Simulation summary

YScAl<sub>2</sub>O<sub>6</sub> (R-3) by HSE06+BSE → E<sub>b</sub>^exc of the direct-exciton ground state 1.127 eV, excitation energy of the lowest-lying bright excitonic state 5.758 eV, refractive index at 589 nm including excitonic effects 1.957
C2H4FNS (P-1) by HSE06+D3 → unit cell dimension a 5.098 Å, unit-cell parameter b 5.852 Å, ρ 1.483 g/cc, mean distance to the closest neighbouring atom 1.187 Å, longest H bond length in the first coordination shell 1.093 Å
LiSrNiF6 (P-31c) by r2SCAN+U → elastic modulus c<sub>11</sub> 94.0 GPa, elastic modulus c<sub>12</sub> 43.1 GPa, elastic modulus c<sub>13</sub> 48.9 GPa, elastic modulus c<sub>33</sub> 94.2 GPa, elastic modulus c<sub>44</sub> 41.4 GPa, elastic modulus c<sub>15</sub> 17.8 GPa
Cs<sub>3</sub>Hg<sub>2</sub>F<sub>9</sub> (P-3m1) by r2SCAN shifted to the HSE06 gap → ordinary refractive index at 589 nm 0.48, refractive index n in the crystallographic c direction at λ = 589 nm 0.97
CsRbH<sub>2</sub>S<sub>2</sub> (Pm), +0.75% biaxial strain in the (100) plane by PET-OMat-S (machine-learned potential) → lowest optical-branch frequency at the BZ center (negative for an imaginary mode) 36.93 cm⁻¹
tetragonal LaMgAu₂Ga (I-4m2, no. 119) by r2SCAN meta-GGA → EFG tensor eigenvalue V<sub>zz</sub> for La 9.46 ×10²¹ V/m², (V<sub>xx</sub> − V<sub>yy</sub>)/V<sub>zz</sub> at the La site 0.00, absolute value of eQV_zz/h at the lanthanum nucleus 47.1 MHz, position of the highest-frequency peak in the lanthanum NQR spectrum 10.1 MHz, EFG tensor eigenvalue V<sub>zz</sub> for Mg -0.96 ×10²¹ V/m², (V<sub>xx</sub> − V<sub>yy</sub>)/V<sub>zz</sub> at the Mg site 0.00
Y<sub>2</sub>RhCu (P2<sub>1</sub>/m) by r2SCAN meta-GGA → interband contribution to ε<sub>2</sub> at 0.5 eV 49, interband contribution to ε<sub>2</sub> at 0.75 eV 34, interband contribution to ε<sub>2</sub> at 1 eV 29, interband contribution to ε<sub>2</sub> at 1.25 eV 27, interband contribution to ε<sub>2</sub> at 1.5 eV 20, interband contribution to ε<sub>2</sub> at 2 eV 18
Mg<sub>0.65</sub>Zn<sub>0.35</sub>WO<sub>4</sub> (P2/c), random solid solution by HSE06 hybrid DFT → computed E<sub>g</sub> (with SOC) 4.67 eV, computed smallest direct band-gap energy E<sub>g</sub>,dir 4.74 eV, computed band-gap bowing 0.20 eV